r2SCAN run on trigonal hafnium niobium aluminum carbide (Hf3Nb3Al2C4) (space group P3m1, trigonal), at 8 GPa finished: theoretical band gap = 0.00 eV
r2SCAN run on cubic actinium gallium oxide (AcGaO3) (space group Pm-3m, cubic) finished: energy of formation = -2.96 eV/atom
PBE run on hexagonal rhenium(VI) oxide (space group P6_3/mmc, hexagonal) finished: density = 7.20 g/cm³, energy above competing phases = 473 meV/atom, cohesive energy = 5.50 eV/atom, states at Fermi level = 0.38 per eV per atom; vs observed: ReO3 (Pm-3m): density 7.43 g/cm³
r2SCAN+U run on tetragonal zinc manganese oxide (space group I4_1/a, tetragonal) finished: energy of formation = -1.95 eV/atom; vs observed: ZnMn2O4 (hetaerolite, I41/amd): formation enthalpy -1337 kJ/mol (298.15 K)
r2SCAN run on MgI2O8 (space group P2) finished: volume = 12.3 Å³/atom
r2SCANh run on rhombohedral lead indium tantalate (space group R3, rhombohedral) finished: volume = 13.8 Å³/atom
G0W0 with the Bethe-Salpeter equation (from r2SCAN) run on CaTiSiO5 (space group C2/c) (remark: estimated for the indirect exciton, with the direct one at 4.30 eV) finished: theoretical optical gap by G0W0 and the Bethe-Salpeter equation = 4.22 eV
HSE06 run on CsGaSe2-mC16 (space group C2/c) finished: theoretical band gap = 3.54 eV
HSE06 run on alpha-GaAsO4 (space group P3121) finished: net moment = 0.00 μB/atom
LDA run on alpha-titanium finished: lowest optical phonon at the zone centre (negative if imaginary) = 118.8 cm⁻¹
PET-OMat run on orthorhombic sodium copper palladium oxide (Na6CuPd2O6) (space group Immm, orthorhombic), temperature: 800 finished: mean linear thermal expansion from 300 K to 800 K in dynamics under a universal potential = 21.6 10⁻⁶/K, largest less least expansion among the cell's axes, from 300 K to 800 K, in dynamics under a universal potential = 16.6 10⁻⁶/K
r2SCAN run on trigonal Ba-Al compound Ba7Al13 (space group P-3m1, trigonal) finished: density = 3.99 g/cm³, energy above competing phases = 30 meV/atom, cohesive energy = 3.32 eV/atom, states at Fermi level = 0.37 per eV per atom; vs observed: density 3.87 g/cm³ (single crystal, measured density)
r2SCAN run on Li2PdSb (space group P63/mmc) finished: volume = 19.0 Å³/atom
r2SCAN run on AgF (space group P63/mmc) finished: energy to give off F2 = 4.06 eV per molecule, mass that the first step gives off as F2 = 3.7 %
r2SCAN+U run on orthoferrite SmFeO3 (space group Pnma) finished: density = 7.22 g/cm³, energy above competing phases = -29 meV/atom; vs observed: density 7.26 g/cm³ (orthorhombic)
EAM (force field) run on cubic Al-W-Mo-Ni compound AlWMoNi (space group F-43m, cubic) finished: bulk modulus = 144 GPa
PBEsol run on Na2HPO4 (space group Pmn21) finished: net moment = 0.00 μB/atom
r2SCAN run on cubic manganese nickel arsenide (Mn4Ni3As4) (space group P-43m, cubic) finished: density = 6.84 g/cm³, energy above competing phases = -11 meV/atom, cohesive energy = 3.92 eV/atom, states at Fermi level = 0.32 per eV per atom
self-consistent phonons (a learned potential corrected by r2SCAN, on DFT's structure as the potential relaxed it when warm) run on tetragonal zirconyl sulphate (space group I-4m2, tetragonal), temperature: 300 finished: lowest static frequency in the superlattice at 300 K by SCPH in a potential corrected to r2SCAN = 35 cm⁻¹, static frequency of the softest mode that doubles the cell at 300 K by SCPH in a potential corrected to r2SCAN = 59 cm⁻¹, static frequency of the lowest optical mode at Γ at 300 K by SCPH in a potential corrected to r2SCAN = 35 cm⁻¹, anharmonicity σ at 300 K by SCPH in a potential corrected to r2SCAN = 0.22, volume at 300 K by SCPH in a potential corrected to r2SCAN = 12.78 Å³ per atom, vibrational free energy at 300 K by SCPH in a potential corrected to r2SCAN = 64.5 meV per atom
r2SCAN+U run on triclinic Co5O4(AsO4)2 (space group P-1, triclinic) finished: energy of formation = -1.24 eV/atom
r2SCAN+U run on Ba2NiIrO6 (space group Fm-3m) finished: net moment = 0.00 μB/atom
PBE run on trigonal Tb-Mg compound TbMg8 (space group P-3m1, trigonal), no spin finished: density = 2.71 g/cm³, states at Fermi level = 0.60 per eV per atom
r2SCAN run on orthorhombic Lu-Tl compound Lu2Tl3 (space group Fdd2, orthorhombic) finished: net moment = 0.00 μB/atom
r2SCAN+D3(BJ) run on 3R-tantalum disulphide, ultrathin sheet, 4 layers finished: cleavage energy = 0.47 J/m2